monoclinic Ag2HgGeS3Te (Cm), +3% (001) biaxial strain / r2SCAN / maximum first-shell bond length around mercury 2.777 Å / lattice strain perpendicular to the (001) planes -3.995 %